Simulation summary

crystal & symmetry & theory & result \\
\hline
monoclinic C$_{16}$H$_6$Cu$_2$N$_{16}$ & #14 & r2SCAN+rVV10 & B/G 3.19; v$_l$ 3.49 km s⁻¹; transverse speed of sound 1.64 km s⁻¹; Debye-averaged speed of sound 1.85 km s⁻¹; Debye temperature 243 K; minimum lattice thermal conductivity κ$_{min}$ 0.74 W m-1 K-1 \\
monoclinic PtCuBi$_2$O$_6$ & #14 & r2SCAN+U & mean Bi Bader volume 18.1 Å^3; mean Cu Bader volume 10.0 Å^3; mean Pt Bader volume 12.6 Å^3; mean O Bader volume 11.9 Å^3 \\